Computed values

HgO (space group P3221) by DFT-PBEsol => volume of the conventional unit cell (6 atoms) 98.91 Å³
monoclinic Ir2PdNiSi4 (space group Pm) by DFT-PBE => volume of the unit cell (8 atoms) 114.0 Å³
tetragonal NaMg4V3O12 (space group I-42d) by DFT-r2SCAN => volume of the unit cell (Z = 4) 904.8 Å³
tetragonal Ru3Pt2 (space group P4/nmm) by DFT-r2SCAN => volume of the conventional unit cell (10 atoms) 142.2 Å³
monoclinic CoTi2S4 (space group C2/m) by DFT-r2SCAN => cell volume (14 atoms) 217.7 Å³, volume per atom 15.55 Å³
tetragonal Ba2MgZn4In3 (space group P-4m2) by DFT-r2SCAN => conventional cell volume (10 atoms) 255.7 Å³, volume per atom 25.57 Å³
Al2Se3 (space group Cc) by r2SCAN+rVV10 => cell volume (20 atoms) 495.4 Å³
Sc3AlC4 (space group Cm) by DFT-r2SCAN => unit cell volume 411.2 Å³, number of formula units Z 4, volume per atom 12.85 Å³
C10H6O6 (space group C2/c) by rVV10 => cell volume V 869.0 Å³, number of formula units Z 4, volume per atom 9.874 Å³
rhombohedral cesium hexachloroniobate(V) (space group R-3) by DFT-PBE => conventional cell volume (hexagonal axes) 861.4 Å³, number of formula units Z 3
Ti3Ta2Co4Cu (space group P4mm) by MACE-MPA-0 (machine-learned potential) (remark: doubtful: it relaxed to a cell whose proportions differ from the given one's by over 8%) => cell volume 137.9 Å³, number of atoms in the cell 10
rhombohedral silver tantalate (space group R-3c) by revTPSS => unit cell volume (hexagonal axes) 365.6 Å³, number of atoms in the cell 30
orthorhombic Ba3CuNiO5 (space group Pmmn) by r2SCAN+U => volume of the unit cell (20 atoms) 323.4 Å³
tetragonal lutetium oxychloride (space group P4/nmm) by DFT-r2SCAN => volume of the unit cell (6 atoms) 104.0 Å³, volume per atom 17.34 Å³
NiAu (space group Pm-3m) by DFT-PBEsol => unit cell volume (2 atoms) 27.24 Å³
PdAu10ZnTl6As4P8 (space group Pm) by DFT (LDA) => conventional cell volume 627.9 Å³, number of formula units Z 1, volume per atom 20.93 Å³